Computed values

r2SCAN+rVV10 run on C10H14CoN2O10P2 [P2_1/c] finished: abs(C_Q) for Co = 107 MHz, maximum cobalt nuclear quadrupole resonance (NQR) frequency = 22.9 MHz, P-site V_zz = -3.54 ×10²¹ V/m², electric field gradient asymmetry η at the phosphorus nucleus = 0.63
r2SCAN+U run on Cu2CoB2O6 [P2_1/c] finished: largest magnetic moment from the spin density integrated over an atomic sphere = 2.63 μB, stabilization energy of the best altermagnetic state over the best competing magnetic state = -2.8 meV per magnetic atom
HISS run on BaSr3O4 [Pm-3m], (001) plane strained biaxially by -1% (remark: without LO-TO splitting) finished: ω_max(Γ) = 330 1/cm
LDA run on ScPd5Sb [P4/mmm] finished: density of states within about 0.2 eV of the Fermi energy = 0.230 states/eV per atom
r²SCAN run on NdBi2O4Br [P4/mmm], at 300 K finished: cubic force at classical thermal amplitudes (% of harmonic) = 16, percentage of the inverse lifetime of heat-carrying phonons due to four-phonon collisions = 14, tunnelling contribution as a percentage of thermal conductivity = 3
r²SCAN run on Sc3Ru2Cd [P4/mmm] (remark: without LO-TO splitting) finished: ω_max(Γ) = 305 1/cm
r2SCAN+U run on FeV3(PO4)6 [R3] finished: B/G = 1.42, speed of sound (longitudinal) = 6.36 km s⁻¹, S-wave velocity V_S = 3.83 km s⁻¹, v_m = 4.24 km s⁻¹, T_D = 542 K, lower limit of lattice thermal conductivity = 1.4 W/mK
the study of a defect in HSE06 (with r2SCAN's lattice and size correction) run on In3(PO4)2 [I-43d], S_P finished: E_A − E_VBM of the defect (HSE06) = 2.93 eV, deepest defect energy level above the VBM or below the CBM, whichever is closer (DFT-HSE06) = 1.66 eV, E_C − E_D of the dopant (HSE06) = 1.66 eV
r²SCAN run on NiPtAg4Cu10 [Pm] finished: average volume per atom = 13 Å3/atom
r2SCAN+U run on Co3W(PO4)6 [P1] finished: degree of spin polarization of the current = -100 %
r²SCAN run on TiNiSn [Pnma] finished: abs(C_Q) for Ni = 7.36 MHz, maximum nickel nuclear quadrupole resonance (NQR) frequency = 3.87 MHz, Sn-site V_zz = -3.95 ×10²¹ V/m², electric field gradient asymmetry η at the tin nucleus = 0.78
HSE06 run on Cs3Ce3SnS8 [R-3m] finished: max abs(m) in Ce atomic spheres = 0.98 μB
r²SCAN run on Ba4LaTa3O12 [Im-3m] finished: unscreened Drude plasma frequency ħω_p = 3.00 eV, position of the lowest plasmon resonance = 1.38 eV, spectral width of the transmission window above the plasmon = 0.00 eV, solar energy absorption of an opaque layer = 73 %, daylight transmission at 10 nm thickness = 96 %, avg. Im ε_inter for λ from 800 to 2500 nm = 0.69
PBEsol run on RhAs3 [Im-3] finished: enthalpy of formation = -0.5 eV atom⁻¹
r²SCAN run on V2Ni9Al [P4/mmm] finished: V-3d N(E_F) per eV per V atom = 1.88, Ni-3d N(E_F) per eV per Ni atom = 0.43, Al-3p N(E_F) per eV per Al atom = 0.33
r2SCAN+U shifted to the HSE06 gap run on HgMn(SeO4)2 [C2/m] finished: refractive index along the b axis at 589 nm = 1.89, principal refractive index at 589 nm (axis inclined 20° to c) = 1.92, RI at 589 nm (vibration direction 24° from a) = 1.96
r²SCAN run on LaSeS [P4/nmm] finished: La-site V_zz = -3.19 ×10²¹ V/m², electric field gradient asymmetry η at the lanthanum nucleus = 0.00, abs(C_Q) for La = 15.9 MHz, maximum lanthanum nuclear quadrupole resonance (NQR) frequency = 3.40 MHz, Se-site V_zz = -24.2 ×10²¹ V/m², electric field gradient asymmetry η at the selenium nucleus = 0.00
HSE06 run on TlIrOCl4 [C2/m] finished: bandgap calculated with spin–orbit coupling (SOC) = 0.00 eV
r²SCAN run on InAl3B2As6 [P3m1] finished: mass density = 4.474 g/cc, average distance from each atom to its closest neighbor = 2.303 Å, lattice parameter a = 3.838 Å, c lattice constant = 19.41 Å, mean distance between the As site and its first-shell neighbors = 2.366 Å
r²SCAN run on In6AsO12 [R-3] finished: net magnetization = 0.051 T, spin polarisation at the Fermi level = -95 %
HSE06, with r2SCAN's spin-orbit correction run on Al2SiTe [I-42d] finished: calculated energy gap of the photodiode's absorbing layer = 1.48 eV
r2SCAN+rVV10 run on C12H12CdI2N2 [C2/c] finished: enthalpy of formation = -0.1 eV atom⁻¹
r2SCAN + spin-orbit coupling run on corundum-type In2S3, p-type transport (remark: The undoped crystal's own electrons and holes change the coefficient by 10 μV/K or more up to 10¹⁸ per cm³ at 900 K, and the second set's often at heavier doping and lower temperature too. Those values hang on the gap, and on giving electrons and holes the same relaxation time. r2SCAN usually makes a gap too narrow. HSE06 gives these bands a gap of 1.40 eV) finished: (S²σ/τ)_max at T = 300 K = 20 ×10¹⁰ W/(m K² s), (S²σ/τ)_max at T = 600 K = 47 ×10¹⁰ W/(m K² s), (S²σ/τ)_max at T = 900 K = 66 ×10¹⁰ W/(m K² s)
r2SCAN+rVV10 run on Sn4SbTe5 [I4/m] finished: λ at the reflectance dip = 480 nm, reflectivity at the bottom of the spectral dip = 72 %